crystal & symmetry & method & formation energy relative to the convex hull [meV atom⁻¹] & E_coh per atom [eV per atom] & ρ_calc [g/cm^3] \\
\hline
Fe4S5 & P4/n & r2SCAN+rVV10 & 7 & 4.44 & 3.52 \\